AM05 run on gamma′-Ni3Ga finished: density of states within about 0.2 eV of the Fermi level = 0.987 states/eV per atom, mean Fermi velocity = 2.295 10⁵ m/s, spin polarisation near the Fermi level = -36.19 %, largest spin moment on one atom = 0.250 μB
r2SCAN run on CsClF2 (Pnnm, #58) finished: energy above hull = 17 meV/atom, cohesive energy = 2.77 eV/atom, density = 3.25 g/cm³
r2SCAN run on Ti2Ni9Pt (P4/mmm) finished: Curie Weiss temperature = 89 K
GW (G0W0@r2SCAN) run on CS2O3F2 (P3121, #152) finished: calculated band gap = 5.74 eV
r2SCAN run on MnPd5Au6 (Immm, #71) finished: largest spin moment within a sphere = 4.34 μB
r2SCAN run on CaY2Si2S8 (Cc, #9) finished: mean phonon frequency (Ca) = 142 cm-1, mean phonon frequency (Y) = 129 cm-1, mean phonon frequency (Si) = 404 cm-1, mean phonon frequency (S) = 244 cm-1
r2SCAN with HSE06 band edges run on Mg2Au/4H-SiC (000-1) Schottky junction (remark: this method failed its lab check) finished: electron barrier = 1.14 eV, hole barrier = 1.99 eV
PBEsol run on Cd4Hg2STe5 (P3m1) finished: lowest optical phonon at the zone centre (negative if imaginary) = 15.32 cm⁻¹
r2SCAN+rVV10 run on Sr6In2ON (Fm-3m, #225) finished: mean Bader basin volume (Sr) = 21.4 Å³, mean Bader basin volume (In) = 58.3 Å³, mean Bader basin volume (O) = 18.3 Å³, mean Bader basin volume (N) = 21.0 Å³
r2SCAN run on SrGeO3 (P212121, #19), 300 K finished: cubic forces at classical thermal displacements percent of harmonic = 16, four phonon percent of heat carrying phonons scattering = 13, tunnelling percent of conductivity = 17
r2SCAN run on Sr3Y2O6 (I4/mmm, #139), same cell size and shape as Sr3Sc2O6 finished: lowest optical phonon at the zone centre (negative if imaginary) = -93.47 cm⁻¹, mean electronic relative permittivity = 3.743, long-wavelength refractive index (mean over directions) = 1.935, birefringence (extraordinary less ordinary index) = 0.019
r2SCAN run on Ti2Ni4Ga3 (C2/m, #12) finished: volume = 13.0 Å³/atom